Simulation summary

With DFT (PBE), we obtain for antiperovskite Ca₃PbO an E_f of -1.5 eV atom⁻¹.
With r2SCAN meta-GGA, we obtain for Ca₃CuO₂F₄ [P4/mmm, No. 123] an E_f of -3.3 eV atom⁻¹.